Simulation summary

We ran r2SCAN+rVV10 on Au<sub>3</sub>La<sub>3</sub>Sb<sub>4</sub> (No. 220) (at 300 K) and found that its cubic forces at classical thermal displacements percent of harmonic is 19 and its four phonon percent of heat carrying phonons scattering is 4.
We ran r2SCAN+rVV10 on Cd2GeSiAs4 (I-4) (at 600 K) and found that its cubic forces at classical thermal displacements percent of harmonic is 25, its four phonon percent of heat carrying phonons scattering is 25 and its tunnelling percent of conductivity is 4.
We ran r2SCAN on MgO<sub>4</sub>Zn<sub>3</sub> (No. 31) (at 300 K) and found that its cubic forces at classical thermal displacements percent of harmonic is 21, its four phonon percent of heat carrying phonons scattering is 8 and its tunnelling percent of conductivity is 1.
We ran r2SCAN+rVV10 on AlCuP<sub>2</sub>Se<sub>6</sub> (No. 146) (at 600 K) and found that its cubic forces at classical thermal displacements percent of harmonic is 24, its four phonon percent of heat carrying phonons scattering is 24 and its tunnelling percent of conductivity is 17.
We ran r2SCAN on AlBa<sub>2</sub>BiO<sub>6</sub> (No. 225) (at 600 K) and found that its cubic forces at classical thermal displacements percent of harmonic is 23, its four phonon percent of heat carrying phonons scattering is 14 and its tunnelling percent of conductivity is 21.
We ran r2SCAN+U on ZrWO4 (I41/amd) (at 600 K) and found that its cubic forces at classical thermal displacements percent of harmonic is 18, its four phonon percent of heat carrying phonons scattering is 7 and its tunnelling percent of conductivity is 17.
When Cu<sub>3</sub>Mg<sub>2</sub>O<sub>6</sub>Sb (No. 167) (at 300 K) is calculated with r2SCAN, the cubic forces at classical thermal displacements percent of harmonic is 16, the four phonon percent of heat carrying phonons scattering is 15 and the tunnelling percent of conductivity is 3.
When arsenopyrite-type RuSbTe (No. 14) (at 300 K) is calculated with r2SCAN, the cubic forces at classical thermal displacements percent of harmonic is 12, the four phonon percent of heat carrying phonons scattering is 3 and the tunnelling percent of conductivity is 1.